First-principles data

- MgNi [P4/mmm, tetragonal]: DFT-PBE unit-cell volume 28.34 Å³, number of atoms in the cell 2
- Mo$_{2}$CoAl$_{3}$ [R-3m, rhombohedral]: DFT-r2SCAN volume of the conventional unit cell (hexagonal axes, 18 atoms) 245.7 Å³
- Sc$_{2}$NbO$_{5}$ [P2$_{1}$/c, monoclinic]: DFT-r2SCAN conventional cell volume (Z = 4) 372.8 Å³
- MnInAl2 [I4/mmm]: HSE12s (remark: doubtful) unit cell volume 151.0 Å³, number of formula units Z 2
- Nb3Tl [Pm-3n]: DFT-PBEsol unit cell volume 146.9 Å³, number of formula units Z 2
- Ca$_{2}$TiGeO$_{6}$ [P2$_{1}$/c, monoclinic]: DFT-r2SCAN cell volume V (Z = 4) 430.0 Å³, volume per atom 10.75 Å³
- OsAsP [P2/m, monoclinic]: r²SCAN+rVV10 cell volume 94.86 Å³, number of formula units Z 2
- Pr$_{3}$GaC [Pm-3m, cubic]: DFT-PBE unit cell volume 122.1 Å³, number of formula units Z 1, volume per atom 24.42 Å³
- ordered Sn$_{0.5}$Si$_{0.5}$O$_{2}$ [I4$_{1}$/amd, tetragonal]: DFT-PBEsol conventional cell volume 256.9 Å³, number of atoms in the cell 24
- AcInF$_{6}$ [Fm-3m, cubic]: DFT-r2SCAN unit cell volume (Z = 4) 726.1 Å³
- Ru$_{7}$Rh [P-6m2, hexagonal]: GFN1-xTB (tight binding) cell volume 112.9 Å³, number of atoms in the cell 8
- SnO2 [Pnma]: DFT-r2SCAN conventional cell volume 139.4 Å³, number of atoms in the cell 12
- Ba$_{8}$SiGe$_{3}$O$_{16}$ [Pm, monoclinic]: SevenNet-0 (machine-learned potential) unit cell volume 488.8 Å³, number of formula units Z 1
- Mg$_{2}$NiAu$_{4}$ [I4/mmm, tetragonal]: DFT-HSE06 volume of the unit cell (Z = 2) 244.5 Å³, volume per atom 17.46 Å³
- CsH3Cd2S2O10 [C2/m]: SevenNet-0 (machine-learned potential) (remark: doubtful: it relaxed to a cell whose proportions differ from the given one's by over 8%) volume of the unit cell 531.3 Å³, number of atoms in the cell 36, volume per atom 14.76 Å³
- Ba$_{4}$Y$_{2}$Cu$_{6}$NiO$_{15}$ [Cm, monoclinic]: r²SCAN+U unit-cell volume 1502 Å³, number of formula units Z 4